{"formula": "Sb2 Sc3 Se1", "sg": "#164", "xc": "r²SCAN", "unit cell volume [Å³]": 142.2, "number of formula units Z": 1, "volume per atom [Å³]": 23.70}
{"formula": "F9 Li2 Rb3 V1", "sg": "#12", "xc": "r²SCAN+U", "unit cell volume (Z = 2) [Å³]": 443.1}
{"formula": "Al1 La2 N5 W1", "sg": "#14", "xc": "r²SCAN", "cell volume V [Å³]": 599.4, "number of formula units Z": 4, "volume per atom [Å³]": 16.65}
{"formula": "CsCl-type cesium iodide", "xc": "GGA-PBE", "volume of the unit cell (Z = 1) [Å³]": 101.9}
{"formula": "Hf1 S3 Se3 Zr2", "sg": "#1", "xc": "r²SCAN+D3(BJ)", "cell volume V (9 atoms) [Å³]": 217.3}
{"formula": "Al1 As1 B2 P2", "sg": "#119", "xc": "DFT-LDA", "cell volume [Å³]": 175.5, "number of atoms in the cell": 12, "volume per atom [Å³]": 14.62}
{"formula": "In2Ga4AsPSb4", "sg": "Cm", "xc": "r²SCAN", "volume of the unit cell [Å³]": 683.1, "number of formula units Z": 2}
{"formula": "CaSn2Sb", "sg": "P4/mmm", "xc": "GGA-PBEsol", "unit cell volume (Z = 1) [Å³]": 104.5}